1. MnFe3B3 (No. 62): r2SCAN meta-GGA largest atomic moment 2.56 μB, magnetisation 1.64 T, size of the spin polarisation at Fermi level 36 %, lead of parallel spins over the best other order 45 meV per magnetic atom
2. LiHg2InTe4 (No. 121): the study of doping limits (r2SCAN+rVV10, against HSE06's band edges) p-type doping limit above the valence-band top 0.48 eV, n-type doping limit below the conduction-band bottom 0.18 eV
3. ordered Mg0.25Cd0.75S (No. 12): DFT (PBEsol) lowest optical phonon at the zone centre (negative if imaginary) 72.06 cm⁻¹
4. Ca3Mg2Cu2Sb4 (No. 164), at 600 K: r2SCAN+rVV10 lattice thermal conductivity within one 100 nm grain (a) 1.5 W/(m K), lattice thermal conductivity within one 100 nm grain (b) 1.5 W/(m K), lattice thermal conductivity within one 100 nm grain (c) 0.68 W/(m K)
5. YFeGa2 (No. 65): r2SCAN meta-GGA formation energy -0.4 eV/atom
6. NaAgRuBr6 (No. 163): r2SCAN+rVV10 magnetic moment 0.0 μB/atom
7. Mg2Fe2Ge2N (No. 12), +0.5% biaxial strain in the (010) plane: r2SCAN meta-GGA lattice constant a 10.46 Å, lattice constant b 3.707 Å, lattice constant c 6.511 Å, density 5.345 g/cm³, mean distance to the nearest neighbour 2.077 Å, shortest distance from N to its first shell of neighbours 1.719 Å
8. Zn4BeS5 (I-4m2), F on S's site, site 2c at 0 0.5 0.25, in the growth that favours it most: r2SCAN with HSE06 band edges formation energy with Fermi level in mid gap 2.28 eV
9. CuNiFe4O8 (C2/m): r2SCAN+U other spins edge below the valence band top 0.13 eV, other spins edge above the conduction band bottom 0.65 eV
10. Hf10FeSnSb4 (No. 97): r2SCAN meta-GGA states at Fermi level with spin-orbit coupling 0.64 per eV per atom
11. Sn4B2O11 (No. 3): r2SCAN meta-GGA bulk modulus 171 GPa
12. MgRu3Sb3 (No. 10): r2SCAN+rVV10 density 9.22 g/cm³, energy above competing phases 110 meV/atom, cohesive energy 4.49 eV/atom, states at Fermi level 0.31 per eV per atom
13. CdSe0.9375Te0.0625/MgSe on ZnTe(001): HSE06 + spin-orbit coupling electron barrier from the first layer into the second 1.251 eV, hole barrier from the first layer into the second 0.848 eV, calculated first layer's gap 1.289 eV, calculated second layer's gap 3.387 eV
14. AuCd3 (No. 185): r2SCAN meta-GGA electrons per atom (filled shells, Au 5d) 9.8, band centre from the Fermi level (filled shells, Au 5d) -5.02 eV, electrons per atom (filled shells, Cd 4d) 10, band centre from the Fermi level (filled shells, Cd 4d) -9.41 eV
15. SrHg7Zn8S16(321) slab (No. 1): r2SCAN meta-GGA surface energy 0.3 J/m2
16. Li3RuO4 (No. 13): r2SCAN shifted to the HSE06 gap refractive index at long wavelengths 2.30, electronic permittivity 5.27, refractive index at 589 nm 2.47, birefringence at long wavelengths 0.145, birefringence at 589 nm 0.194, Abbe number 6.9
17. Ba2YCu5S6 (No. 12), holes: HSE06 + spin-orbit coupling highest power factor over relaxation time (300 K) 5.9 ×10¹⁰ W/(m K² s), highest power factor over relaxation time (600 K) 17 ×10¹⁰ W/(m K² s), highest power factor over relaxation time (900 K) 27 ×10¹⁰ W/(m K² s)
18. La4Sb2O (No. 139): r2SCAN+rVV10 interband ε2 (3 eV) 7.7, interband ε2 (5 eV) 7.5
19. TiVAs2 (No. 164): r2SCAN meta-GGA plasma frequency 2.28 eV, rms Fermi velocity 2.51 ×10⁵ m/s, resistivity times mean free path 25.0 ×10⁻¹⁶ Ω m², lowest plasma frequency 2.07 eV, highest plasma frequency 2.38 eV, resistivity times mean free path along best axis 23.0 ×10⁻¹⁶ Ω m²
20. ScAs/AlGaN2(000-1) contact: r2SCAN with HSE06 band edges (remark: this method failed its lab check) electron barrier 1.97 eV, hole barrier 2.21 eV
21. Zr5CuZn3 (No. 107): r2SCAN meta-GGA mean energy of a set of vacancies 1.66 eV
22. Zr2Ni2Ga (No. 127): r2SCAN meta-GGA mean interband ε2 from 800 to 2500 nm 39
23. ScAgGa (No. 194): r2SCAN meta-GGA reflectance (450 nm) 41 %, reflectance (550 nm) 47 %, reflectance (633 nm) 57 %, reflectance (650 nm) 58 %
24. LaRh4O8 (No. 12): r2SCAN meta-GGA nearest neighbours (Rh–O) 1.99 Å, nearest neighbours (La–O) 2.48 Å